F$_2$Gd$_2$O$_4$TeY$_2$ [I4/mmm, tetragonal]; DFT (r2SCAN); bulk modulus: 104 GPa
Rb3K2UO6 [C2/m]; hybrid DFT (HSE06); size of the largest magnetic moment inside any oxygen atomic sphere: 0.17 Bohr magnetons
FeZn(101) surface [P4/mmm, tetragonal], film 10.5 angstroms in thickness; PET-OMat-S (machine-learned potential); surface energy γ: 1.47 J/m2
HgMg$_2$Te$_4$Zn [Pmm2, orthorhombic], under biaxial strain of +1.6% in the (100) plane, other dimensions fixed; r2SCAN+D3(BJ); static dielectric constant ε$_0$: 11.2
C6H18N16O6 [P-1]; r2SCAN+rVV10 shifted to the HSE06 gap; computed absorption threshold measured from the band-gap energy: 0.03 eV; lowest photon energy with direct absorption coefficient α$_{dir}$ ≥ 10 μm⁻¹: 2.90 eV; α$_{dir}$(589 nm): 0.00 per μm; limiting efficiency of a 0.5-micrometre-thick solar cell based on the direct absorption spectrum: 5.8 %
tin dioxide (SnO$_2$) [P2$_1$/c, monoclinic]; SG4 (remark: doubtful); directional harmonic mean hole mass ⟨1/m$_h$*⟩⁻¹: 3.390 m0
Zr2N2Se [P63/mmc]; DFT (r2SCAN); principal component of the electric field gradient at the zirconium site: 3.13 ×10²¹ V/m²; electric field gradient asymmetry η at the zirconium nucleus: 0.00; size of the Zr NMR quadrupolar coupling C$_Q$: 13.3 MHz; position of the highest-frequency peak in the zirconium NQR spectrum: 3.99 MHz; principal component of the electric field gradient at the nitrogen site: -0.73 ×10²¹ V/m²; electric field gradient asymmetry η at the nitrogen nucleus: 0.00
PuMoF6 [C2/m]; r2SCAN+U; Pu local moment: 4.50 Bohr magnetons; Mo local moment: 1.71 Bohr magnetons